{"compound": "(021)-oriented CsUVO6 surface", "space_group": "P2_1/c, #14", "system": "terminated by O (out of CsUV2O9) over CsUV2O8 (out of CsUV2O9) and O", "method": "r2SCAN", "outward relaxation of surface O atoms relative to the slab center [Å]": -0.24}
{"compound": "Al28SnC20", "space_group": "R-3", "method": "r2SCAN", "calculated E_g [eV]": 1.41}